r2SCAN + spin-orbit coupling gives IrRh6Cr (space group P4/mmm, tetragonal) a MAE density of 2.11 MJ/m³ and a magnetocrystalline anisotropy (MCA) of 1.4 meV per magnetic atom.